Calculated properties

| Compound | Space group | Case | experiment | Method | Remark | Result |
|---|---|---|---|---|---|---|
| AgBSe2 | P-1, no. 2 | hole transport | - | r2SCAN+SOC | The undoped crystal's own electrons and holes change the coefficient by 10 μV/K or more up to 10¹⁸ per cm³ at 900 K, and the second set's often at heavier doping and lower temperature too. Those values hang on the gap, and on giving electrons and holes the same relaxation time. r2SCAN usually makes a gap too narrow. HSE06 gives these bands a gap of 1.67 eV | Seebeck coefficient at 600 K (doping 1e+18 per cm³) 623 μV/K; Seebeck coefficient at 600 K (doping 1e+19 per cm³) 426 μV/K; Seebeck coefficient at 600 K (doping 1e+20 per cm³) 237 μV/K; Seebeck coefficient at 600 K (doping 1e+21 per cm³) 87 μV/K |
| AgCaSb | P6_3mc, no. 186 | - | - | r2SCANh | - | calculated band gap 0.77 eV |
| Ba3Sc2TeO9 | P63mc | - | - | r²SCAN | - | static permittivity 23.5 |
| CaIn4MgNi2 | Amm2, no. 38 | Zr_Ca, 1/4 substitution | - | r²SCAN | - | substitution energy 0.43 eV |
| O4ScTa | C2/m, no. 12 | - | - | derived from HSE06, and from the study of self-trapping (r2SCAN, with the carrier's self-interaction removed), with any spin-orbit correction | - | calculated band gap, with any spin-orbit shift, less the depth of the self-trapped hole's level 3.00 eV |
| α-CW2 | P-3m1, no. 164 | - | - | HSE06 | - | density of states within about 0.2 eV of the Fermi level 0.393 states/eV per atom; mean Fermi velocity 7.976 10⁵ m/s |
| S4ScTa | P2/m, no. 10 | - | - | HSE06+SOC | - | undoped conductivity over relaxation time (best conducting, 600 K) 0.025 ×10¹⁸ per Ω m s; undoped conductivity over relaxation time (best conducting, 900 K) 0.48 ×10¹⁸ per Ω m s; undoped conductivity over relaxation time (second, 600 K) 0.0093 ×10¹⁸ per Ω m s; undoped conductivity over relaxation time (second, 900 K) 0.15 ×10¹⁸ per Ω m s; undoped conductivity over relaxation time (third, 600 K) 0.0035 ×10¹⁸ per Ω m s; undoped conductivity over relaxation time (third, 900 K) 0.074 ×10¹⁸ per Ω m s |
| B1 ClLi | - | - | electronic permittivity = 2.7 (NaCl type, infrared reflectivity oscillator fit) | r²SCAN | - | electronic permittivity 2.83 |
| Cs3F4Tl | R3m, no. 160 | biaxial ε_∥ = -2%, (0001) plane | - | HSE06 | - | lowest optical phonon at the zone centre (negative if imaginary) 36.92 cm⁻¹ |
| MnO11Rb2U3 | R-3c, no. 167 | T = 300 K | - | r2SCAN+U | - | lattice thermal conductivity within one 100 nm grain (a) 1.9 W/(m K); lattice thermal conductivity within one 100 nm grain (b) 1.9 W/(m K); lattice thermal conductivity within one 100 nm grain (c) 1.8 W/(m K) |
| CaCoIn5 | P4/mmm, no. 123 | - | - | r²SCAN | - | plasma frequency 3.29 eV; rms Fermi velocity 5.35 ×10⁵ m/s; resistivity times mean free path 26.2 ×10⁻¹⁶ Ω m²; lowest plasma frequency 3.22 eV; highest plasma frequency 3.33 eV; resistivity times mean free path along best axis 25.9 ×10⁻¹⁶ Ω m² |
| C3TiV2 | C2/m, no. 12 | - | - | r²SCAN | metallic, and in good metals electrons carry most of the heat | electronic thermal conductivity by Wiedemann Franz at 300 K 19 W/(m K); bulk over shear modulus 1.38; longitudinal sound speed 10.4 km/s; transverse sound speed 6.29 km/s; mean sound speed 6.95 km/s; Debye temperature 984 K; minimum lattice thermal conductivity 2.9 W/(m K) |